compound	space group	theory	remark	result
VAg<sub>3</sub>Sc<sub>3</sub>Te<sub>8</sub>	R-3m	DFT (PBEsol)	-	unit-cell volume (hexagonal axes) 1182 Å³; number of atoms in the cell 45
BiCd<sub>3</sub>ClI<sub>2</sub>	Pm	r2SCAN meta-GGA	-	unit-cell volume 273.6 Å³; number of atoms in the cell 7; volume per atom 39.09 Å³
C<sub>15</sub>H<sub>11</sub>BrO	P-1	r2SCAN+rVV10	-	unit-cell volume (Z = 2) 566.2 Å³
AlGa<sub>3</sub>NSb<sub>3</sub>	Pm	r2SCAN+D4	-	unit-cell volume 183.5 Å³; number of atoms in the cell 8; volume per atom 22.94 Å³
TiGe	F-43m	DFT (PBE)	-	unit-cell volume 200.2 Å³; number of formula units Z 4
SnAu<sub>2</sub>Te<sub>3</sub>	C2/m	r2SCAN+rVV10	-	unit-cell volume 713.8 Å³; number of atoms in the cell 24
Sr2PtZn3Ge4	P-4m2	r2SCAN meta-GGA	-	unit-cell volume (Z = 1) 200.7 Å³; volume per atom 20.07 Å³
half-Heusler CoHfSb	-	BEEF-vdW	-	unit-cell volume 225.4 Å³; number of atoms in the cell 12
SrI2	Fm-3m	SevenNet-0 (machine-learned potential)	-	unit-cell volume 524.5 Å³; number of atoms in the cell 12
InGaBAl<sub>3</sub>N<sub>6</sub>	Cm	DFT (PBE)	-	unit-cell volume (Z = 2) 259.2 Å³
MgCaY<sub>2</sub>Cs<sub>2</sub>Se<sub>6</sub>	Amm2	DFT (PBEsol)	-	unit-cell volume (24 atoms) 765.6 Å³
Ga<sub>2</sub>NP	P3m1	DFT (PBEsol)	-	unit-cell volume 62.07 Å³; number of atoms in the cell 4
MgCu	Pm-3m	PET-OMat-S (machine-learned potential)	-	unit-cell volume 31.03 Å³; number of formula units Z 1; volume per atom 15.52 Å³
Ag3Po2	P-421m	r2SCAN meta-GGA	-	unit-cell volume (Z = 2) 274.4 Å³
Fe2UO6	P-31m	r2SCAN+U	-	unit-cell volume (9 atoms) 104.0 Å³; volume per atom 11.55 Å³
In<sub>2</sub>AsN	P4/mmm	DFT-LDA	-	unit-cell volume (4 atoms) 70.17 Å³
NiPdSr	Imma	DFT (PBEsol)	-	unit-cell volume (Z = 4) 214.6 Å³
In<sub>2</sub>Ag<sub>2</sub>Y	I4/mmm	DFT-LDA	-	unit-cell volume (Z = 2) 216.0 Å³; volume per atom 21.60 Å³
V3Hf2Ta3C8	Pm	DFT (PBE)	-	unit-cell volume (Z = 1) 173.4 Å³
MoPtS<sub>4</sub>	P-6m2	PBE+D3(BJ)	-	unit-cell volume 107.7 Å³; number of formula units Z 1
SrN	C2/m	r2SCAN meta-GGA	-	unit-cell volume 343.3 Å³; number of formula units Z 8; volume per atom 21.45 Å³
NbNaRb<sub>2</sub>O<sub>4</sub>	I-42m	SevenNet-0+D3(BJ) (machine-learned potential)	-	unit-cell volume 333.4 Å³; number of formula units Z 2
AlFeCo<sub>2</sub>	P4/mmm	r2SCAN meta-GGA	-	unit-cell volume 45.48 Å³; number of formula units Z 1
GaY<sub>2</sub>Sc<sub>2</sub>As<sub>5</sub>	R-3m	r2SCAN meta-GGA	-	unit-cell volume (hexagonal axes) 658.3 Å³; number of formula units Z 3
AsGaN2	P-4m2	DFT (PBEsol)	-	unit-cell volume 103.1 Å³; number of atoms in the cell 8; volume per atom 12.89 Å³
PtPd<sub>4</sub>Mn	C2/m	r2SCAN meta-GGA	not the ground state	unit-cell volume 179.5 Å³; number of atoms in the cell 12
RuWO<sub>4</sub>	Cmmm	DFT (PBEsol)	-	unit-cell volume 128.8 Å³; number of atoms in the cell 12; volume per atom 10.73 Å³
Al<sub>2</sub>Ni	P-62m	DFT (PBEsol)	-	unit-cell volume 118.5 Å³; number of formula units Z 3; volume per atom 13.16 Å³
HfCu<sub>3</sub>O<sub>5</sub>	P2<sub>1</sub>/c	r2SCAN meta-GGA	-	unit-cell volume 792.0 Å³; number of formula units Z 8
TiGeO4	Cmmm	DFT (PBE)	-	unit-cell volume 123.0 Å³; number of atoms in the cell 12
In<sub>2</sub>CdGeAs<sub>4</sub>	I-42m	B1WC	-	unit-cell volume (Z = 2) 416.0 Å³
Mg<sub>2</sub>PbS<sub>3</sub>	P3m1	HSE06 hybrid DFT	-	unit-cell volume 157.6 Å³; number of atoms in the cell 6